Calculated properties

1. Mo2CuAl [P4/mmm]: LDA unit cell volume (4 atoms) 55.56 Å³
2. normal spinel MgAl2O4: r2SCAN+rVV10 unit cell volume (Z = 8) 525.8 Å³, volume per atom 9.390 Å³
3. FeTi2S4 [Fd-3m]: optB86b-vdW (remark: not the ground state) unit cell volume (56 atoms) 989.0 Å³, volume per atom 17.66 Å³
4. LaMgSn2 [I-42m]: r²SCAN unit cell volume 879.0 Å³, number of formula units Z 8, volume per atom 27.47 Å³
5. Zn7Al2(Br2)2(OH)14Cl2F4 [P-1]: r2SCAN+rVV10 unit cell volume 579.0 Å³, number of atoms in the cell 47, volume per atom 12.32 Å³
6. CdZn3S4 [P-43m]: r2SCAN+rVV10 unit cell volume 165.4 Å³, number of formula units Z 1, volume per atom 20.67 Å³
7. Li4PbCoO6 [C2]: r2SCAN+U unit cell volume 229.0 Å³, number of formula units Z 2, volume per atom 9.540 Å³
8. MnGeAs2 [I-42d]: BEEF-vdW unit cell volume (Z = 4) 390.7 Å³
9. wollastonite-type CaGeO3: r²SCAN unit cell volume (30 atoms) 434.1 Å³
10. Sc2SeP [R-3m]: GGA-PBEsol unit cell volume (hexagonal axes, Z = 3) 226.9 Å³
11. Cs3NiO4 [I-42m]: r²SCAN unit cell volume (16 atoms) 384.8 Å³
12. MgCdZn2O4 [R3m]: r²SCAN unit cell volume (hexagonal axes, 24 atoms) 309.0 Å³